[DFT-HSE06] Pb2SnSSe2 [I4/mmm]: volume of the unit cell (Z = 2) = 334.9 Å³
[optB88-vdW] TiS2O6 [P-3m1, No. 164]: volume of the unit cell = 121.5 Å³, number of atoms in the cell = 9
[DFT-r2SCAN] CaAl2Ge2O8 [P-3, No. 147]: volume of the unit cell = 177.8 Å³, number of atoms in the cell = 13, volume per atom = 13.68 Å³
[MS-PBEl] La2PbGe2 [P4/mbm, No. 127]: volume of the unit cell (10 atoms) = 269.0 Å³
[MACE-MPA-0 (machine-learned potential)] Sr4RhTaO8 [C2/m, No. 12]: volume of the unit cell (Z = 2) = 410.7 Å³
[DFT-HSE06] Ga3BP4 [R3m, No. 160]: volume of the unit cell (hexagonal axes) = 435.7 Å³, number of formula units Z = 3, volume per atom = 18.16 Å³
[DFT-r2SCAN] CeCdPa2O8 [I-4m2, No. 119]: volume of the unit cell (24 atoms) = 313.2 Å³
[MACE-MPA-0 (machine-learned potential)] TiC [P6_3mc, No. 186]: volume of the unit cell = 363.3 Å³, number of atoms in the cell = 32
[PET-OMat-S (machine-learned potential)] UCo2Ni2Sn [Imm2, No. 44]: volume of the unit cell = 170.9 Å³, number of formula units Z = 2
[PET-OMat-S (machine-learned potential)] CuZr2N [R-3m, No. 166]: volume of the unit cell (hexagonal axes, Z = 3) = 185.9 Å³
[DFT-HSE06] Al2STe2 [Imm2]: volume of the unit cell = 297.0 Å³, number of atoms in the cell = 10
[BEEF-vdW] HfSn2S5Se [P3m1, No. 156] (remark: doubtful: it relaxed to a cell whose proportions differ from the given one's by over 8%): volume of the unit cell (Z = 1) = 230.6 Å³, volume per atom = 25.62 Å³
[MACE-MPA-0 (machine-learned potential)] Pt2CuAl [Pmmm]: volume of the unit cell = 56.35 Å³, number of atoms in the cell = 4, volume per atom = 14.09 Å³
[DFT-r2SCAN] W2V3MoCr2 [I4mm, No. 107]: volume of the unit cell = 219.3 Å³, number of formula units Z = 2, volume per atom = 13.71 Å³
[DFT-PBEsol] NbAuSe2 [P6_3/mmc, No. 194]: volume of the unit cell = 164.2 Å³, number of atoms in the cell = 8
[DFT-r2SCAN] ZrAu2Al2 [I4/mmm, No. 139]: volume of the unit cell (10 atoms) = 175.8 Å³, volume per atom = 17.58 Å³
[r2SCAN+rVV10] CaPbBr4 [C2/m, No. 12]: volume of the unit cell (Z = 2) = 404.5 Å³, volume per atom = 33.71 Å³
[DFT-HSE06] Co3In2B2 [Cmmm, No. 65]: volume of the unit cell = 169.5 Å³, number of formula units Z = 2
[rigid-ion Morse (force field)] SnSiO4 [P-42_1m, No. 113]: volume of the unit cell = 120.9 Å³, number of formula units Z = 2
[optPBE-vdW] CdHfO3 [I4/mcm, No. 140]: volume of the unit cell = 262.2 Å³, number of atoms in the cell = 20
[r2SCAN+rVV10] RhSbAs [P2_1/c, No. 14]: volume of the unit cell = 234.2 Å³, number of atoms in the cell = 12
[DFT-PBEsol] Al3P2N [I-4m2, No. 119]: volume of the unit cell (12 atoms) = 197.2 Å³
[DFT-r2SCAN] La2Mo3O12 [C2/c]: volume of the unit cell = 1034 Å³, number of formula units Z = 4
[EAM (force field)] CoPt8 [I4/mmm, No. 139]: volume of the unit cell = 262.0 Å³, number of atoms in the cell = 18, volume per atom = 14.56 Å³